First-principles data

AuRhSe₄ in P2/m / r2SCAN / mean Bader charge (Au): 0.16 e / mean Bader charge (Rh): 0.33 e / mean Bader charge (Se): -0.12 e
Cu₃PO₄ (cuprous phosphate) in P4̄3m / r2SCAN / mean Bader charge (Cu): 0.72 e / mean Bader charge (P): 3.84 e / mean Bader charge (O): -1.50 e
Mn₄Co₃Ni in P4/mmm / r2SCAN / mean Bader charge (Mn): 0.50 e / mean Bader charge (Co): -0.48 e / mean Bader charge (Ni): -0.56 e
GdSbO2Br2 in P4mm / r²SCAN+rVV10 / mean Bader charge (Gd): 2.10 e / mean Bader charge (Sb): 1.89 e / mean Bader charge (O): -1.32 e / mean Bader charge (Br): -0.67 e
EuCuScTe₃ in Cmcm / r²SCAN+rVV10 / mean Bader charge (Eu): 1.41 e / mean Bader charge (Cu): 0.14 e / mean Bader charge (Sc): 1.68 e / mean Bader charge (Te): -1.08 e
CsKUS₃ in C2/c / r²SCAN+rVV10 / mean Bader charge (Cs): 0.82 e / mean Bader charge (K): 0.81 e / mean Bader charge (U): 2.05 e / mean Bader charge (S): -1.23 e
W₅Sb₄ in I4/m / r2SCAN / mean Bader charge (W): 0.25 e / mean Bader charge (Sb): -0.31 e
Y₆Ni₂Cu in Immm / r2SCAN / mean Bader charge (Y): 1.04 e / mean Bader charge (Ni): -1.97 e / mean Bader charge (Cu): -2.30 e
Fr₄O₅At in I4 / r²SCAN+rVV10 / mean Bader charge (Fr): 0.84 e / mean Bader charge (O): -1.22 e / mean Bader charge (At): 2.74 e
Y₂Co₂O₇ in R3̄ / r²SCAN+U / mean Bader charge (Y): 2.24 e / mean Bader charge (Co): 1.71 e / mean Bader charge (O): -1.13 e
Sc₃Pd₄Ga₂ in C2/m / r2SCAN / mean Bader charge (Sc): 1.59 e / mean Bader charge (Pd): -1.19 e / mean Bader charge (Ga): 0.00 e
C8H16Cl5NbO2 in P-1 / r²SCAN+rVV10 / mean Bader charge (Nb): 2.55 e / mean Bader charge (H): 0.08 e / mean Bader charge (C): 0.18 e / mean Bader charge (O): -1.10 e / mean Bader charge (Cl): -0.60 e